DFT results

r2SCAN+rVV10 gives La₆WO₁₂ (space group R3̄) a volume of the unit cell (hexagonal axes) of 904.6 Å³ and a number of atoms in the cell of 57.

r2SCAN gives Sr₃In₂O₆ (space group I4/mmm) a cell volume of 345.8 Å³ and a number of atoms in the cell of 22.

r2SCAN gives BaZnO (space group I4/mmm) a unit cell volume (Z = 16) of 926.4 Å³.

GAM gives InGa₃AsBi₃ (space group Amm2) a volume of the conventional unit cell of 562.7 Å³ and a number of formula units Z of 2.

r2SCAN predicts that MoPd3Se8 (space group R-3) (remark: doubtful: a missing or small moment may come from starting with too little spin, or none) has a volume of the unit cell (hexagonal axes) of 714.7 Å³, a number of atoms in the cell of 36 and a volume per atom of 19.85 Å³.

r2SCAN predicts that CuAgAuZn2 (space group Cmcm) has a unit cell volume (20 atoms) of 295.4 Å³.

r2SCAN+rVV10 predicts that MgSc₂S₄ thiospinel has a volume of the unit cell of 1201 Å³ and a number of atoms in the cell of 56.

r2SCAN predicts that Mg₃Y₃Pt₂Al (space group P6̄2m) has a cell volume V of 197.9 Å³ and a number of atoms in the cell of 9.

PBE+D3(BJ) gives CuAu-ordered InGaP₂ a conventional cell volume of 91.06 Å³ and a number of formula units Z of 1.

r2SCAN gives CoPd₂F₉ (space group P3̄) a unit-cell volume (24 atoms) of 295.4 Å³.

r2SCAN+U gives Bi₂CoO₆ (space group P4₂/mnm) a conventional cell volume (18 atoms) of 229.3 Å³.

PBEsol predicts that Sr₂ZnN₂ (space group I4/mmm) has a volume of the conventional unit cell of 184.8 Å³, a number of atoms in the cell of 10 and a volume per atom of 18.48 Å³.